DFT results

* Cu₂RhF₆ (copper rhodium fluoride) (R3̄): rVV10 volume of the conventional unit cell (hexagonal axes) 368.3 Å³, number of formula units Z 3
* Hf₆N (hafnium nitride) (P3̄1m): r²SCAN volume of the conventional unit cell 137.5 Å³, number of atoms in the cell 7
* InI (Cmcm): optB86b-vdW volume of the conventional unit cell (Z = 4) 291.9 Å³
* CaPtAgAl₅ intermetallic (Imm2): r²SCAN volume of the conventional unit cell 297.6 Å³, number of atoms in the cell 16
* NaHCl₂ (R3̄m): r²SCAN volume of the conventional unit cell (hexagonal axes, Z = 3) 273.4 Å³
* AlGa₃N₄ (aluminum gallium nitride) (I4̄2m): GFN1-xTB (tight binding) volume of the conventional unit cell (16 atoms) 204.1 Å³
* CuScTe₂ (copper scandium telluride) (P3m1): r²SCAN volume of the conventional unit cell 103.8 Å³, number of atoms in the cell 4
* SrYCuS3 (Pnma): HSE06 volume of the conventional unit cell 525.8 Å³, number of formula units Z 4, volume per atom 21.91 Å³
* Ag₂SiTe₃ (C2/c): PET-OMat-S (machine-learned potential) volume of the conventional unit cell 783.9 Å³, number of formula units Z 4
* La₄Pd₃O₈ (lanthanum palladium oxide) (I4/mmm): MACE-MPA-0 (machine-learned potential) volume of the conventional unit cell (Z = 2) 450.4 Å³
* SrHfTeO₆ (P3̄1c): r²SCAN volume of the conventional unit cell (Z = 2) 265.3 Å³
* Sr2Au4GaSn3 (P-4m2): r²SCAN volume of the conventional unit cell (Z = 1) 241.8 Å³
* C₁₈H₁₀Cl₂N₂O₄ (P2₁/c): r2SCAN+rVV10 volume of the conventional unit cell 709.3 Å³, number of formula units Z 2
* InGaAs₂ (indium gallium arsenide) (P3m1): PET-MAD-S 1.6 (machine-learned potential) volume of the conventional unit cell 102.6 Å³, number of formula units Z 1
* Li₂CdSiTe₄ (I4̄2m): r²SCAN volume of the conventional unit cell 489.3 Å³, number of formula units Z 2, volume per atom 30.58 Å³
* MgGeO3 (Pbca): r²SCAN volume of the conventional unit cell 901.6 Å³, number of formula units Z 16
* Cs2KRbSeS (I212121): r²SCAN volume of the conventional unit cell 1045 Å³, number of atoms in the cell 24
* BeCdO₂ (beryllium cadmium oxide) (I4̄2d): r²SCAN volume of the conventional unit cell 167.1 Å³, number of atoms in the cell 16, volume per atom 10.45 Å³
* Sr₂AgCuAs₂ (strontium silver copper arsenide) (P6̄m2): PBEsol volume of the conventional unit cell 137.8 Å³, number of formula units Z 1, volume per atom 22.97 Å³
* Ba₃La₃AlGa₂Si₃ (C2): PET-OMat-S (machine-learned potential) volume of the conventional unit cell 731.3 Å³, number of atoms in the cell 24
* MoNi₅ intermetallic (P1̄): PBEsol volume of the conventional unit cell (6 atoms) 66.54 Å³, volume per atom 11.09 Å³
* MgZrPt₂ intermetallic (Fm3̄m): r²SCAN volume of the conventional unit cell (16 atoms) 276.8 Å³, volume per atom 17.30 Å³
* KFe(SeO3)2 (R-3): r2SCAN+U volume of the conventional unit cell (hexagonal axes) 462.6 Å³, number of formula units Z 3
* GdCuPb intermetallic (P6₃/mmc): r²SCAN volume of the conventional unit cell (Z = 2) 138.1 Å³